First-principles data

Task: estimate the r²SCAN+rVV10 result for YPaSe4 (C2/m, no. 12).
Answer: rms vibrational amplitude of yttrium along a single axis at T = 298 K 0.117 Å, rms vibrational amplitude of protactinium along a single axis at T = 298 K 0.100 Å and rms vibrational amplitude of selenium along a single axis at T = 298 K 0.112 Å